{"formula": "Ho(CH3ON)2(HCO2)3", "sg": "C2, no. 5", "xc": "r²SCAN", "conduction-band effective mass [mₑ]": 8.10}
{"formula": "LaTa2O5N", "sg": "P21, no. 4", "xc": "r²SCAN", "conduction-band effective mass [mₑ]": 1.20}
{"formula": "TlKS", "sg": "Pnma, no. 62", "xc": "GGA-PBEsol", "conduction-band effective mass [mₑ]": 0.57}
{"formula": "C20H23N3O6S2", "sg": "P1, no. 1", "xc": "r2SCAN+rVV10", "conduction-band effective mass [mₑ]": 18.00}
{"formula": "BaSb2Te4", "sg": "R-3m, no. 166", "xc": "DFT-LDA", "remark": "doubtful: the gap is so narrow that the bands may be inverted", "conduction-band effective mass [mₑ]": 0.12}
{"formula": "Cs4La3PuTe8", "sg": "R-3m", "xc": "r2SCAN+rVV10", "conduction-band effective mass [mₑ]": 12.00}
{"formula": "CaB2Te4", "sg": "Cccm, no. 66", "xc": "r²SCAN", "remark": "doubtful: the gap is so narrow that the bands may be inverted", "conduction-band effective mass [mₑ]": 0.36}
{"formula": "Zr3SnO4F6", "sg": "Fm-3m, no. 225", "xc": "r²SCAN", "conduction-band effective mass [mₑ]": 1.30}
{"formula": "MgSn2Se3", "sg": "C2/c, no. 15", "xc": "r²SCAN", "remark": "doubtful", "conduction-band effective mass [mₑ]": 0.20}
{"formula": "Rb2KRhCl6", "sg": "P-3m1, no. 164", "xc": "r2SCAN+rVV10", "conduction-band effective mass [mₑ]": 1.80}
{"formula": "AgSnVO5", "sg": "C2/c, no. 15", "xc": "r²SCAN", "conduction-band effective mass [mₑ]": 1.30}
{"formula": "Ba2FeWO6", "sg": "Immm", "xc": "r2SCAN+U", "conduction-band effective mass [mₑ]": 1.40}
{"formula": "Ga4PAsSb2", "sg": "Pmm2, no. 25", "xc": "mTASK", "conduction-band effective mass [mₑ]": 0.07}
{"formula": "Ca2SnI6", "sg": "P-31m, no. 162", "xc": "r2SCAN+rVV10", "conduction-band effective mass [mₑ]": 1.20}
{"formula": "KTl2NpF8", "sg": "I-4m2, no. 119", "xc": "r²SCAN", "conduction-band effective mass [mₑ]": 14.00}
{"formula": "Rb5K3S4", "sg": "Pm, no. 6", "xc": "GGA-PBEsol", "conduction-band effective mass [mₑ]": 0.30}